Calculated properties

At the HSE level, the (0001) facet of BaAgSb (space group P63/mmc) (terminated by a half layer of Ba, with AgSb beneath, from the bulk band edges) (remark: The ionisation energy lies outside the usual range, so it may be wrong) shows a surface ionization potential (IP) of 1.1 eV.
At the r²SCAN+rVV10 level, the (33-1) facet of Cd2ZnTe3 (space group Cc) (Cd2ZnTe3-terminated, with Cd2ZnTe3 beneath, from the bulk band edges) shows a surface ionization potential (IP) of 5.5 eV.
According to HSE, the (001) facet of layered perovskite potassium tetrafluoromanganate(II) (F-terminated, with K beneath, from the bulk band edges) has a surface ionization potential (IP) of 4.9 eV.
At the r²SCAN+D3(BJ) level, a two-dimensional (2D) nanosheet of ordered Hf0.5Ti0.5SSe (space group Pm) (2L) shows a surface ionization potential (IP) of 5.9 eV.
At the HSE level, the (001) facet of Ca4GaNbO8 (space group P21/c) (O-terminated, with O and CaO beneath, from the bulk band edges) shows a surface ionization potential (IP) of 6.4 eV.
At the r²SCAN level, the (110) surface of Cu2CdSiTe2S2 (space group C2) (ending in half a plane of Te over Cd, from the bulk band edges) shows a surface ionization potential (IP) of 5.0 eV.
According to r²SCAN, the (102) facet of InTa3O9 (space group P21/m) (terminated by 2 O, with O beneath, from the bulk band edges) has a surface ionization potential (IP) of 7.5 eV.
According to HSE, the (001) facet of vanadium oxytrifluoride (space group P21/c) (F-terminated, with O beneath, from the bulk band edges) has a surface ionization potential (IP) of 11.2 eV.
According to HSE, the (110) surface of AgSbO(SeO3)2 (space group Cmcm) (ending in O over half a plane of Ag, Se and 3 O, from the bulk band edges) has a surface ionization potential (IP) of 7.0 eV.
At the r²SCAN level, the (101) facet of BaAg2O2 (space group I41/amd) (terminated by a half layer of Ag, with BaO beneath, from the bulk band edges) shows a surface ionization potential (IP) of 3.9 eV.
According to r²SCAN+D3(BJ), a two-dimensional (2D) nanosheet of gallium selenide has an ionization potential (IP) of 6.0 eV.
At the r²SCAN level, the (0001) facet of NaBe4SbO7 (space group P63mc) (Be-terminated, with NaO3 beneath, from the bulk band edges) shows a surface ionization potential (IP) of 6.4 eV.
According to HSE, the (101) facet of Co2Si-type distrontium germanide (Sr-terminated, with SrGe beneath, from the bulk band edges) has a surface ionization potential (IP) of 2.5 eV.
According to r²SCAN+rVV10, the (101) facet of Ba2GeSb4S10 (space group P42/mbc) (terminated by a half layer of Ba, with a half layer of S, a half layer of Ba and SbS beneath, from the bulk band edges) has a surface ionization potential (IP) of 4.8 eV.
According to r²SCAN+rVV10, the (001) facet of tetragonal tungsten trioxide (space group P4/ncc) has a surface ionization potential (IP) of 8.4 eV.
According to r²SCAN, the (010) facet of FeAl2 (space group Fddd) (Al-terminated, with Fe beneath, from the bulk band edges) has a surface ionization potential (IP) of 4.9 eV.
According to HSE, the (110) facet of potassium auride oxide (space group Pm-3m) (terminated by a half layer of K, with KAuO beneath, from the bulk band edges) (remark: The ionisation energy lies outside the usual range, so it may be wrong) has a surface ionization potential (IP) of 2.2 eV.
According to HSE, the (001) surface of LiLa2IrO6 (space group P21/c) (ending in La2O2 over 2 O, from the bulk band edges) has a surface ionization potential (IP) of 4.2 eV.
According to r²SCAN, the (011) surface of CuBSeS (space group I212121) (ending in Cu over Se, from the bulk band edges) has a surface ionization potential (IP) of 4.8 eV.
At the r²SCAN+D3(BJ) level, a sheet of TiS2 (space group R3m) (2 layers) (remark: doubtful) shows a surface ionization potential (IP) of 6.7 eV.
At the HSE level, the (10-10) surface of Sm3MnAlS7 (space group P63) (ending in half a plane of Mn over 2 S, from the bulk band edges) (remark: 4f levels left out) shows a surface ionization potential (IP) of 5.5 eV.
According to HSE, the (110) facet of dicalcium cuprate (space group Immm) (O-terminated, with Ca2CuO2 beneath, from the bulk band edges) has a surface ionization potential (IP) of 5.9 eV.
At the PBEsol+D3 level, the (11-20) facet of KLi2AsBr6 (space group R-3) (t_film = 10.0 Å) shows a surface ionization potential (IP) of 6.5 eV.
At the GGA-PBEsol level, the (110) facet of Sc4Te4Se (space group C2/m) (t_film = 3.8 Å) shows a surface ionization potential (IP) of 4.1 eV.